Simulation summary

| Compound | Space group | System | Theory | Remark | Result |
|---|---|---|---|---|---|
| hexagonal CsSrCO3F | #187 | - | PBE0 | - | calculated bandgap 6.8 eV |
| orthorhombic AuAlTe2 | #49 | - | r²SCAN+rVV10 | - | E_exf per unit area 15.6 meV/Å²; E_exf per atom 92 meV atom⁻¹; exfoliation energy E_exf referenced to a more stable stacking sequence 19.4 meV/Å²; ionization potential (IP) of the isolated layer 5.26 eV |
| rhombohedral AgAl6 | #166 | - | DFT-r2SCAN | - | n(Ag 4d) per atom summed over filled states 9.8; silver 4d band centre (filled states only, Fermi level at zero) -5.81 eV; n(Al 3p) per atom summed over filled states 2.1; aluminum 3p band centre (filled states only, Fermi level at zero) -4.44 eV |
| rhombohedral LaCo6Ga12 | #166 | - | DFT-r2SCAN | - | magnetization M 0.0 μ_B/atom |
| monoclinic PtAu(SO4)2 | #12 | - | r²SCAN shifted to the HSE06 gap | - | calculated optical absorption onset relative to Eg 0.19 eV; direct absorption onset at α = 10 μm⁻¹ 1.94 eV; ideal solar conversion efficiency of a 0.5 micron thick PV cell without phonon-assisted absorption 21.5 % |
| La3MnAl3Sn2 | P-62m | - | DFT-r2SCAN | - | electronic density of states at the Fermi level N(EF) 0.46 per eV per atom |
| rhombohedral CaScTe2 | #166 | - | r²SCAN+rVV10 | - | Vzz at the Ca nucleus -0.09 ×10²¹ V/m²; quadrupole asymmetry parameter for calcium 0.00; Ca quadrupolar coupling constant CQ (absolute value) 0.084 MHz; highest nuclear quadrupole resonance frequency of calcium 0.018 MHz; Vzz at the Sc nucleus -0.37 ×10²¹ V/m²; quadrupole asymmetry parameter for scandium 0.00 |
| monoclinic IrSbAs | #14 | Ir vacancy | r²SCAN with HSE06 band edges | further charges may be stable | 0–0 transition energy for electron capture starting from charge state 0 0.66 eV; E_rel (e⁻ capture at q = 0) 0.12 eV; average phonon energy for electron capture in charge state 0 16 meV; lower limit of the Huang-Rhys parameter for electron capture at q = 0 7.3; classical nonradiative multiphonon (NMP) barrier for electron capture in charge state 0 0.63 eV; Eem (radiative e⁻ capture, initial charge 0) 0.54 eV |